Within r2SCANh, Ti7RuO16 (Immm) is found to have an E_form of -3.07 eV per atom. NiAs-type BaO (under uniaxial strain of -1.2% in the [1-100] direction) was studied in SG4, where its static dielectric constant equals 27.4. Experimentally, unstrained BaO (rocksalt, Fm-3m) has a static permittivity of 34. Zr6RhPt (R-3) was studied in DFT (r2SCAN), where its D(EF) equals 1.12 per eV per atom. Within r2SCAN with HSE06 band edges, the point defect N_O in CaCl2-type PtO2 (chemical potential limit: equilibrium with host decomposition phases) is found to have an energy of formation for net charge +1 with the electron chemical potential at the VBM of 1.65 eV, an energy of formation for net charge 0 with the electron chemical potential at the VBM of 2.42 eV and an energy of formation for net charge -1 with the electron chemical potential at the VBM of 4.36 eV. Within MS2, Ba2ZnWO6 (Fm-3m) is found to have an E_form of -2.52 eV per atom. the Mg3Ni (001) surface (P4_2/mnm) (treated as non-magnetic) was studied in DFT (r2SCAN), where its γ_surf equals 1.00 J m-2. Within DFT (r2SCAN), Ni4CuGa3 (P4/mmm) is found to have an absolute value of eQV_zz/h at the copper nucleus of 10.5 MHz and a frequency of the uppermost Cu NQR line of 5.27 MHz. Within r2SCAN+U, FeGaRuO6 (P-31c) is found to have an elastic modulus c11 of 347 GPa, an elastic modulus c12 of 160 GPa, an elastic modulus c13 of 127 GPa, an elastic modulus c33 of 245 GPa, an elastic modulus c44 of 92.5 GPa and an elastic modulus c15 of -4.7 GPa. C16H8O8Th (C2/c) was studied in r2SCAN+rVV10, where its electric field gradient Vzz at Th equals 21.4 ×10²¹ V/m², its EFG asymmetry parameter η at the Th site equals 0.10, its absolute value of eQV_zz/h at the thorium nucleus equals 1606 MHz and its frequency of the uppermost Th NQR line equals 481 MHz. La2SbS5 (Pbam) was studied in DFT (r2SCAN), where its reflectivity at 450 nm equals 32 %, its reflectivity at 550 nm equals 32 %, its reflectivity at 633 nm equals 31 % and its reflectivity at 650 nm equals 31 %. Ca2NiN2 (I4/mmm) was studied in DFT (r2SCAN), where its shear modulus μ equals 53.6 GPa, its Young's modulus E equals 135 GPa, its lateral contraction ratio ν equals 0.26, its theoretical density equals 3.62 g/cc, its bulk modulus equals 91.5 GPa and its universal anisotropy index A^U equals 0.52. ScTi4N5 (C2/m) (double counting: following, bands: r2scan, kelvin: 600, wavelength: 5000) was studied in r2SCAN+DMFT at 600 K with no U on the anions, paramagnetic, from the conductivity under 0.5 eV, where its DMFT plasma energy from the partial conductivity sum rule with a cutoff of 0.5 eV equals 6.00 eV. Si3As4 (P-43m) (under uniaxial strain of -4.5% in the [111] direction) was studied in BLYP, where its V/N equals 23.7 Å^3/atom. C14H10O8 (C2/c) was studied in r2SCAN+rVV10, where its E_form equals -0.45 eV per atom. Within r2SCAN+U, HgPuV2O8 (C2/m) is found to have an electric field gradient Vzz at V of 1.83 ×10²¹ V/m², an EFG asymmetry parameter η at the V site of 0.06, an absolute value of eQV_zz/h at the vanadium nucleus of 2.30 MHz and a frequency of the uppermost V NQR line of 0.492 MHz. Sn3SbSe2 (Pnma) was studied in r2SCAN+rVV10, where its tin 5s occupation number per atom equals 1.8, its occupied Sn 5s band centre relative to EF equals -6.41 eV, its tin 5p occupation number per atom equals 2.0, its antimony 5s occupation number per atom equals 1.6, its occupied Sb 5s band centre relative to EF equals -9.51 eV and its antimony 5p occupation number per atom equals 3.4. Within DFT (r2SCAN), CsNbF6 (R-3) is found to have a highest polar LO phonon frequency of 681 1/cm. Fm-3m ScSe(100) on Fm-3m Co2MnSi(110) was studied in r2SCAN+rVV10, where its W_sep equals 2.05 J m-2, its minimum interfacial distance equals 2.43 angstrom and its work function of ScSe minus that of Co2MnSi equals -1.60 eV. Electrons in the conduction band of SrZn2Sb2 (P-3m1) was studied in HSE06+SOC, where its maximum PF/τ at 300 K with a Seebeck coefficient of at least 100 μV/K in magnitude equals 6.5 ×10¹⁰ W/(m K² s), its maximum PF/τ at 600 K with a Seebeck coefficient of at least 100 μV/K in magnitude equals 14 ×10¹⁰ W/(m K² s) and its maximum PF/τ at 900 K with a Seebeck coefficient of at least 100 μV/K in magnitude equals 48 ×10¹⁰ W/(m K² s). ZnAl2Se2S2 (C2) was studied in DFT (r2SCAN), where its maximum TSM electromechanical coupling k² equals 0.6 %, its largest effective transverse piezoelectric coefficient of a clamped film equals 0.15 C/m² and its largest piezoelectric energy harvesting (PEH) figure of merit equals 0.31 GPa. Within hybrid DFT (HSE06), the La2ScRhO6 (001) surface (P2_1/c) (top layer a half layer of La2O2, then 2 O, from the bulk band edges) is found to have a surface ionization energy of 3.95 eV. cristobalite-type BAsO4 was studied in r2SCAN shifted to the HSE06 gap, where its refractive index n (λ → ∞) equals 1.68, its electronic part of the relative permittivity (εel) equals 2.81, its refractive index n (λ = 589 nm) equals 1.69, its Δn(λ → ∞) equals 0.028, its double refraction for 589 nm light equals 0.029 and its Abbe value equals 64. In experiments on it, the refractive index is 1.68 (tetragonal, at 589 nm). Pd6NiBi (P4/mmm) was studied in DFT-LDA, where its lowest zone-centre optic mode frequency (negative when imaginary) equals 79.63 1/cm. CeYC2Br2 (Cm) was studied in r2SCAN+rVV10, where its Ce local moment equals 0.80 μB.